First-principles data

With r2SCAN, we obtain for CrNpOS₂ (space group C2/m, #12) an elastic modulus c46 of 1.1 GPa.
With r2SCAN, we obtain for YNi₄Ag (space group F-43m, #216) an elastic modulus c11 of 232 GPa, an elastic modulus c12 of 109 GPa and an elastic modulus c44 of 76.0 GPa.
With r2SCAN, we obtain for AlB2-type HfB2 (space group P6/mmm) an elastic modulus c11 of 620 GPa, an elastic modulus c12 of 64.7 GPa, an elastic modulus c13 of 124 GPa, an elastic modulus c33 of 457 GPa and an elastic modulus c44 of 269 GPa.
With r2SCAN, we obtain for Mg8RhPd2 (space group Immm) an elastic modulus c44 of 40.8 GPa, an elastic modulus c55 of 48.4 GPa and an elastic modulus c66 of 37.4 GPa.
Calculations on RbCO₃ (space group C2/c, #15) with r2SCAN yield an elastic modulus c11 of 26.3 GPa, an elastic modulus c12 of 20.0 GPa, an elastic modulus c13 of 21.0 GPa, an elastic modulus c22 of 60.4 GPa, an elastic modulus c23 of 21.2 GPa and an elastic modulus c33 of 56.1 GPa.
Calculations on KNiPO4 (space group Pna21) with r²SCAN+U yield an elastic modulus c11 of 90.3 GPa, an elastic modulus c12 of 44.8 GPa, an elastic modulus c13 of 35.2 GPa, an elastic modulus c22 of 87.8 GPa, an elastic modulus c23 of 46.2 GPa and an elastic modulus c33 of 99.8 GPa.
Calculations on RhV₃O₉ (space group C2/c, #15) with r2SCAN yield an elastic modulus c11 of 68.2 GPa, an elastic modulus c12 of 37.5 GPa, an elastic modulus c13 of 18.8 GPa, an elastic modulus c22 of 102 GPa, an elastic modulus c23 of 37.7 GPa and an elastic modulus c33 of 70.4 GPa.
With r²SCAN+rVV10, we obtain for Nb₃Te₄S₂ (space group C2/m, #12) an elastic modulus c46 of 15.7 GPa.